Simulation summary

Ba₂ZrNbO₆ (space group P4/mmm, #123), 1 + 1 superlattice | MACE-MPA-0 (machine-learned potential) | ΔEf: -3.1 eV/atom
Ti4VMo3C4 (space group R3m) | BEEF-vdW | ΔEf: -0.4 eV/atom
SrGeRuO5 (space group C2/c) | r²SCAN | ΔEf: -2.0 eV/atom
Cs₃LaSc₂S₆ (space group Cm, #8) | WC | ΔEf: -1.9 eV/atom